| Formula | Space group | Method | Volume of the unit cell [Å³] | Number of formula units Z |
|---|---|---|---|---|
| Hg₂SeTe | P-4m2, No. 115 | GGA-PBE | 135.2 | 1 |